Computed values

According to r2SCAN meta-GGA, the (001) surface plane of NiZnAl₄ intermetallic (space group P4/mmm) (without spin polarization) has a surface energy σ of 1.03 J/m2.